Simulation summary

Formula & Theory & Surface energy [J/m^2] & Electron work function [eV] \\
\hline
NiAs-type IrSb & r2SCAN+rVV10, for its lowest face & 1.25 & 4.88 \\